{"compound": "AsInS3", "space_group": "Pnma", "method": "r2SCAN+rVV10", "hole effective mass along the b axis [m_e]": 0.66, "a-axis hole effective mass [m_e]": 1.5, "hole mass parallel to the c-axis [m_e]": 11}
{"compound": "Br2IK5O", "space_group": "Immm", "method": "r2SCAN+rVV10", "a-axis hole effective mass [m_e]": 0.67}
{"compound": "BrCsF6", "space_group": "R-3", "method": "r²SCAN", "hole eff. mass (ab plane) [m_e]": 12, "hole mass parallel to the c-axis [m_e]": 22}
{"compound": "AsClO2V", "space_group": "P2_1/m", "method": "r2SCAN+U", "hole effective mass along the b axis [m_e]": 4.4, "hole effective mass along a direction 7° from [101] [m_e]": 21}